Simulation summary

Q: What does r²SCAN give for CaRh6Zn5 [No. 71]?
A: The imaginary dielectric function ε_2 (interband only) at 0.5 eV is 75, the imaginary dielectric function ε_2 (interband only) at 0.75 eV is 30, the imaginary dielectric function ε_2 (interband only) at 1 eV is 23, the imaginary dielectric function ε_2 (interband only) at 1.25 eV is 18, the imaginary dielectric function ε_2 (interband only) at 1.5 eV is 15 and the imaginary dielectric function ε_2 (interband only) at 2 eV is 14.

Task: estimate the r²SCAN result for Mg2Pt8As [P4/mmm].
Answer: imaginary dielectric function ε_2 (interband only) at 3 eV 14 and imaginary dielectric function ε_2 (interband only) at 5 eV 6.0

Q: What does r²SCAN give for CsCl-type VTc?
A: The imaginary dielectric function ε_2 (interband only) at 3 eV is 32 and the imaginary dielectric function ε_2 (interband only) at 5 eV is 15.

Task: estimate the r²SCAN result for HfTi2C2 [No. 166].
Answer: imaginary dielectric function ε_2 (interband only) at 3 eV 14 and imaginary dielectric function ε_2 (interband only) at 5 eV 9.8

Q: What does r²SCAN give for Ca5Rh2Ag [No. 140]?
A: The imaginary dielectric function ε_2 (interband only) at 3 eV is 7.7 and the imaginary dielectric function ε_2 (interband only) at 5 eV is 2.4.

Task: estimate the r²SCAN result for Cu2TiTe3 [No. 12].
Answer: imaginary dielectric function ε_2 (interband only) at 3 eV 9.7 and imaginary dielectric function ε_2 (interband only) at 5 eV 8.1

Q: What does r²SCAN give for LaPd2SnSb [P4/nmm]?
A: The imaginary dielectric function ε_2 (interband only) at 3 eV is 10 and the imaginary dielectric function ε_2 (interband only) at 5 eV is 7.5.

Q: What does r²SCAN give for La3ZrP5 [No. 193]?
A: The imaginary dielectric function ε_2 (interband only) at 3 eV is 13 and the imaginary dielectric function ε_2 (interband only) at 5 eV is 11.